{"compound": "rhombohedral K4BiPu3S8", "space_group": "R-3m, #166", "method": "r2SCAN+rVV10", "electron DOS effective mass [mₑ]": 15, "conduction-band effective DOS at room temperature [cm⁻³]": 1.5e+21, "energy distance to the next-lowest conduction band with the same spin orientation [eV]": 0.00, "E_CBM(opposite spin) − E_CBM [eV]": 0.65, "hole density-of-states effective mass [mₑ]": 22, "valence band effective density of states Nv at room temperature [cm⁻³]": 2.5e+21}
{"compound": "monoclinic La4BiAsSb2", "space_group": "P2/m, #10", "method": "hybrid DFT (HSE06)", "wavenumber of the lowest-lying optical phonon at the Brillouin zone centre (negative if imaginary) [1/cm]": 59.92}